potassium oxopentachloromolybdate(V) (K2MoOCl5) (space group Pnma, No. 62), (001) face, Cl termination above OCl and Cl, from the bulk band edges | r2SCAN+rVV10 | surface ionization potential (IP): 6.58 eV
LaY5Te6 (space group C2/m, No. 12) | r2SCAN+rVV10 | intraband plasma frequency: 4.72 eV | r.m.s. Fermi speed: 6.58 ×10⁵ m/s | ρλ: 15.3 ×10⁻¹⁶ Ω m² | minimum plasma frequency: 4.42 eV | largest principal value of ω_p: 4.93 eV | electrical resistivity times electron mean free path (ρ·λ) for transport along the best axis: 14.2 ×10⁻¹⁶ Ω m²
CsRb3Pd2H8 (space group P-4, No. 81) | MACE-MPA-0 (machine-learned potential) | VRH shear modulus G: 5.71 GPa | aggregate Young's modulus Y (VRH): 15.27 GPa | highest Γ-point phonon frequency of the simulation cell: 1868 cm⁻¹ | excess enthalpy over a mechanical mixture of P42/mnm Cs2PdH4 and P42/mnm Rb2PdH4: 3.853 meV atom⁻¹ | Poisson's ratio ν_H in the Hill approximation: 0.337 | longitudinal sound speed in the polycrystalline material: 2.671 km s⁻¹
MgNiO2 (space group I41/amd, No. 141) | r2SCAN+U and HSE06 | ε_∞: 3.98 | lattice contribution to the permittivity ε_latt: 6.31 | index of refraction: 1.99 | birefringence: 0.081 | below-gap reflectance: 0.110 | electronic polarizability volume: 4.37 Å³ per formula unit
half-Heusler ZrCoSb | MS2 | formation energy from the elements: -0.72 eV atom⁻¹
MgCuAs (space group P4/nmm), interstitial As, in the growth that favours it most | r2SCAN with HSE06 band edges (remark: further charges may be stable) | formation energy E_f of the defect with charge 0 for a Fermi level at the top of the valence band: 3.23 eV | formation energy E_f of the defect with charge -1 for a Fermi level at the top of the valence band: 3.23 eV
In3GaP3As (space group Amm2) | DFT-PBEsol | frequency of the lowest Γ-point optical mode (negative values denote imaginary frequencies): 50.71 cm⁻¹ | directionally averaged lattice thermal conductivity κ_L at 300 K: 27.54 W/(m K) | Tr(κ_L)/3 at 300 K with zero isotopic mass variance: 27.71 W/(m K)
P8SeS3 (space group Cm) | r2SCAN+rVV10 | harmonic average of the effective mass of holes over crystal directions: 0.291 m₀ | excess enthalpy over a mechanical mixture of P21/m P2Se and P21/m P2S: 0.061 meV atom⁻¹
NaSr4Sb3O12 (space group P21/c), at 600 K | DFT (r2SCAN) | force from third-order IFCs as % of that from second-order IFCs at classical thermal displacements: 21 | percent 4-phonon contribution to τ⁻¹ of heat-carrying phonons: 16 | coherence contribution to lattice thermal conductivity in percent: 48
BaSrGa4O8 (space group Imm2, No. 44) | DFT (r2SCAN) | C44: 41.7 GPa | C55: 36.6 GPa | C66: 42.7 GPa
SrLaRu2Si2 (space group P4mm, No. 99) | HSE03+SOC | DOS near E_F (about ±0.4 eV): 0.530 states/eV per atom
Zn2SnSiP4 (space group I-4), Zn on Sn's site, in the growth that favours it most | r2SCAN with HSE06 band edges (remark: further charges may be stable) | formation energy E_f of the defect with charge 0 for a Fermi level at the top of the valence band: 1.80 eV | formation energy E_f of the defect with charge -1 for a Fermi level at the top of the valence band: 1.96 eV | formation energy E_f of the defect with charge -2 for a Fermi level at the top of the valence band: 2.48 eV
NiPa2O6 (space group Pnnm, No. 58) | r2SCAN+U | convex hull distance ΔE_hull: 84 meV atom⁻¹ | crystallographic density D_x: 7.67 g/cc | DFT+SOC formation energy: -3.289 eV atom⁻¹
SrAgZn2 (space group Pmn21) | DFT (r2SCAN) | ε_2^inter(0.5 eV): 94 | ε_2^inter(0.75 eV): 46 | ε_2^inter(1 eV): 30 | ε_2^inter(1.25 eV): 20 | ε_2^inter(1.5 eV): 17 | ε_2^inter(2 eV): 11
La3NiGa (space group Pmc21, No. 26), spin-orbit: if heavy | DFT (r2SCAN) | electrical resistivity of a square nanowire 8 nm wide at 300 K (r2SCAN, with any SOC correction): 262.1 uOhm cm
BaYAgSe2S (space group Cmcm), (130) surface, ending in Ag over BaS, from the bulk band edges | hybrid DFT (HSE06) | surface ionization potential (IP): 4.74 eV
TiPtS2Se2 (space group C2/m, No. 12) | r2SCAN+rVV10 | calculated lowest direct bandgap: 0.319 eV
NbTe2 (space group P63/mmc) | hybrid DFT (HSE06) | calculated bandgap in the monolayer limit: 0.41 eV
La5Bi4Sb (space group I4/m, No. 87) | r2SCAN+rVV10 | NN La–Sb separation: 3.27 Å | NN La–Bi separation: 3.30 Å
chalcopyrite AgFeSe2 (space group I-42d) | r2SCAN-L | spin moment of iron: 3.27 Bohr magnetons
K2AgYCl6 (space group P21/c, No. 14) | hybrid DFT (HSE06) | calculated min. direct gap: 5.43 eV | calculated band gap including spin-orbit coupling: 5.17 eV
Sr2MgPd3Zn4 (space group P-4m2, No. 115) | DFT (r2SCAN) | spectral extent of optical hyperbolicity: 0.00 eV | average interband contribution to Im(ε) in the 800–2500 nm range: 39
In3Ga3As2Sb4 (space group C222), 1 + 1 superlattice | WC | DOS near E_F (about ±0.4 eV): 0.404 states/eV per atom
B5N2PAs2 (space group R3m, No. 160) | hybrid DFT (HSE06) | calculated lowest direct bandgap: 1.099 eV